DFT results

Task: estimate the PBE+D3(BJ) result for rhombohedral Sb$_{2}$Se$_{3}$.
Answer: unit cell volume (hexagonal axes) 393.0 Å³ and number of atoms in the cell 15

Task: estimate the PBEsol result for rhombohedral Mg$_{2}$AuCu$_{3}$ in R$\bar{3}$m.
Answer: unit cell volume (hexagonal axes, 18 atoms) 270.4 Å³

Q: What does PBE give for TaSiAs in P4/nmm?
A: The unit cell volume is 98.09 Å³ and the number of formula units Z is 2.

Task: estimate the r²SCAN+D3(BJ)-ATM result for orthorhombic TaAlRu in Pmma.
Answer: unit cell volume (Z = 8) 367.9 Å³ and volume per atom 15.33 Å³

Q: What does PET-OMAD-S (machine-learned potential) give for rhombohedral KBr$_{3}$ in R$\bar{3}$m?
A: The unit cell volume (hexagonal axes, 12 atoms) is 547.2 Å³.

Task: estimate the HSE06 result for La2Ni2GeSi in P-6m2.
Answer: unit cell volume 125.5 Å³ and number of formula units Z 1

Task: estimate the r²SCAN+rVV10 result for Tl4CeBi3S8 in R-3m.
Answer: unit cell volume (hexagonal axes, Z = 3) 1300 Å³

Q: What does PBEsol give for tetragonal Fe$_{4}$Ga$_{3}$Ge in P4/mmm?
A: The unit cell volume (Z = 1) is 92.55 Å³ and the volume per atom is 11.57 Å³.

Q: What does vdW-DF2 give for alpha′-Ag3In in Pm-3m?
A: The unit cell volume (Z = 1) is 86.75 Å³.

Q: What does r²SCAN+rVV10 give for monoclinic Ta$_{2}$NiSe$_{7}$ in C2/m?
A: The unit cell volume (40 atoms) is 864.0 Å³.

Q: What does PBEsol give for monoclinic Sr$_{4}$MgAsP$_{7}$ in Cm?
A: The unit cell volume is 631.6 Å³ and the number of formula units Z is 2.

Task: estimate the optB88-vdW result for bcc In.
Answer: unit cell volume (2 atoms) 56.78 Å³

Task: estimate the PBE result for tetragonal TiMn$_{2}$As in I4$_{1}$/amd.
Answer: unit cell volume (32 atoms) 424.3 Å³

Task: estimate the r²SCAN result for Na3Bi2PuS6 in C2/m.
Answer: unit cell volume (24 atoms) 574.6 Å³ and volume per atom 23.94 Å³

Q: What does r²SCAN+rVV10 give for orthorhombic AgZnMoO$_{4}$(OH) in Pnma?
A: The unit cell volume is 435.6 Å³ and the number of formula units Z is 4.

Task: estimate the MACE-MPA-0 (machine-learned potential) result for Ca8Pd5AuZn2 in Fmm2.
Answer: unit cell volume (64 atoms) 1593 Å³